Calculated properties

compound; symmetry; system; theory; Eg (HSE06) of the input bands (negative values indicate overlap) [eV]
ordered Cd₀.₈Zn₀.₂Se; R3m; temperature: 600, bands: hse06, doping: 21; r2SCAN's bands fitted to HSE06's (without spin-orbit coupling); 1.58